Calculated properties

Q: What does PBE0 give for Au1 F32 Pa4 Tl11 in No. 1?
A: The total spin moment is 0.00 μB/formula unit.

Task: estimate the r²SCAN result for Ir11 Ru1 in No. 164.
Answer: magnetic moment per formula unit 0.00 μB

Q: What does optB86b-vdW give for PuSb in P4/mmm (remark: other calculations of this phase find no net moment)?
A: The total spin moment is 5.80 μB per formula unit.

Task: estimate the r²SCAN result for Sc4Mg3Fe in P4/mmm (remark: the magnetic order is undecided).
Answer: net moment per formula unit 0.00 μB

Task: estimate the r²SCAN result for CoPd8 in I4/mmm.
Answer: net magnetic moment per formula unit 4.72 μB

Task: estimate the r²SCAN result for Co2 Ni1 Ru3 in No. 164 (remark: another spin order may be lower).
Answer: net moment per formula unit 5.83 μB

Q: What does HSE06 give for Ba2PbWO6 in C2/m?
A: The net moment is 0.00 μB/formula unit.

Task: estimate the HSE06 result for CaO2 in C2/c.
Answer: net moment 0.00 μB/formula unit

Q: What does r2SCANh give for barium copper sulfur fluoride in No. 63?
A: The net magnetic moment is 0.00 μB per formula unit.

Task: estimate the r²SCAN result for manganese disulfide in No. 166 (remark: other calculations of this phase find no net moment).
Answer: magnetic moment per formula unit 3.0 μB

Task: estimate the PBEsol result for Co2 Mg1 O3 in No. 36 (remark: other calculations of this phase find no net moment).
Answer: total spin moment per formula unit 5.91 μB

Q: What does r2SCAN+rVV10 give for Hf1 Sb1 in No. 194?
A: The total magnetic moment per formula unit is 0.00 μB.

Q: What does r²SCAN give for PtBe2B2 in Pmmn?
A: The total magnetic moment per formula unit is 0.00 μB.

Task: estimate the r2SCAN+rVV10 result for K2 Li2 P2 Sr1 in No. 166.
Answer: magnetic moment 0.00 μB/formula unit

Q: What does r2SCAN+rVV10 give for La5 Rh1 Te4 in No. 12?
A: The magnetic moment is 0.00 μB/formula unit.

Task: estimate the r²SCAN result for Co2 Ge2 Sc1 Zn1 in No. 164.
Answer: magnetic moment per formula unit 0.00 μB

Q: What does r²SCAN give for Ba1 Ir1 Sb2 in No. 63?
A: The magnetic moment is 0.00 μB per formula unit.

Q: What does PBE give for Ti4ReOsPd2 in P4/mmm?
A: The total magnetic moment per formula unit is 0.00 μB.

Q: What does r²SCAN give for NaLa(O2)2 in Pc?
A: The total spin moment is 0.00 μB/formula unit.

Task: estimate the r2SCAN+U result for Mg1 Ni2 O4 in No. 2.
Answer: net moment 0.00 μB per formula unit

Q: What does PBEsol give for Fe2 Ni1 Pt1 in No. 47?
A: The total spin moment per formula unit is 6.34 μB.

Task: estimate the r²SCAN result for Cr2 K1 O4 in No. 62 (remark: another spin order may be lower).
Answer: total spin moment per formula unit 5.00 μB

Q: What does rVV10 give for HfNbMoS6 in R3 (remark: not the ground state)?
A: The net moment is 1.47 μB per formula unit.

Q: What does HSE06 give for Cr1 Ir1 Mn1 Si1 in No. 216 (remark: doubtful)?
A: The total spin moment is 2.00 μB per formula unit.